crystal  symmetry  method  result
CuFeSc₂O₆  Pmmn  r²SCAN+U  average volume per atom 11.0 A^3/atom
IrPd2Zn3Ga3  P-62m  DFT (r2SCAN)  density of states at the Fermi level 0.27 per eV per atom